Calculated properties

When La2Zn2AsP [No. 12] is calculated with r²SCAN, the average nearest-neighbor distance around As (CN = 3) is 2.430 Å and the average nearest-neighbor distance around P (CN = 3) is 2.347 Å.
We ran HSE on K2In2AsP [No. 2] and found that its average nearest-neighbor distance around As (CN = 3) is 2.740 Å.